Computed values

Task: estimate the r2SCAN+SOC result for electrons in Nb4AlC3 [P63/mmc] (remark: The undoped crystal's own electrons and holes change the coefficient by 10 μV/K or more up to 10²⁰ per cm³ at 300 K, up to 10²¹ at 600 K and up to 10²¹ at 900 K, and the second set's often at heavier doping and lower temperature too. Those values hang on the overlap, and on giving electrons and holes the same relaxation time. r2SCAN can close a real gap. HSE06 gives these bands no gap).
Answer: S at carrier concentration 1e+18 cm⁻³ and T = 600 K -26 μV K⁻¹, S at carrier concentration 1e+19 cm⁻³ and T = 600 K -26 μV K⁻¹, S at carrier concentration 1e+20 cm⁻³ and T = 600 K -26 μV K⁻¹ and S at carrier concentration 1e+21 cm⁻³ and T = 600 K -26 μV K⁻¹

Task: estimate the r2SCAN+SOC result for holes in spinel Sn3N4 [Fd-3m] (remark: The undoped crystal's own electrons and holes change the coefficient by 10 μV/K or more up to 10¹⁹ per cm³ at 900 K, and the second set's often at heavier doping and lower temperature too. Those values, of which some even have their sign reversed, hang on the gap, and on giving electrons and holes the same relaxation time. r2SCAN usually makes a gap too narrow. HSE06 gives these bands a gap of 1.64 eV).
Answer: S at carrier concentration 1e+18 cm⁻³ and T = 600 K 874 μV K⁻¹, S at carrier concentration 1e+19 cm⁻³ and T = 600 K 684 μV K⁻¹, S at carrier concentration 1e+20 cm⁻³ and T = 600 K 485 μV K⁻¹ and S at carrier concentration 1e+21 cm⁻³ and T = 600 K 286 μV K⁻¹